First-principles data

Q: What does r2SCAN+rVV10 give for C$_{18}$H$_{15}$F$_{3}$O$_{2}$S$_{2}$ in P$\bar{1}$, #2?
A: The E above hull is 206 meV/atom, the energy of cohesion is 4.99 eV per atom and the ρ is 1.57 g/cm³.

Q: What does DFT-r2SCAN give for ZnAg$_{3}$F$_{7}$ in Cm, #8?
A: The average volume per atom is 13.6 A^3/atom.

Q: What does SG4 give for Ti$_{2}$N$_{2}$S in I4/mmm, #139?
A: The elastic modulus C$_{33}$ is 217.2 GPa, the elastic modulus C$_{44}$ is 17.33 GPa, the Poisson's ratio ν$_{H}$ in the Hill approximation is 0.384, the polycrystalline longitudinal sound velocity is 7.824 km/s, the polycrystalline transverse sound velocity is 3.393 km/s and the Debye temperature derived from elastic moduli is 449.2 K.

Task: estimate the HSE06 with spin–orbit coupling result for holes in Bi$_{2}$Sr$_{5}$O$_{2}$ in P4/mmm, #123.
Answer: thermoelectric power (TEP) at 900 K with doping of 1e+18 per cubic centimetre 352 μV/K, thermoelectric power (TEP) at 900 K with doping of 1e+19 per cubic centimetre 304 μV/K and thermoelectric power (TEP) at 900 K with doping of 1e+20 per cubic centimetre 152 μV/K